Computed values

1. LiPN2 in I-42d, #122: derived from HSE06+D3, and from the study of doping limits (r²SCAN, against HSE06's band edges) separation of the n-type and p-type Fermi-level pinning energies 3.98 eV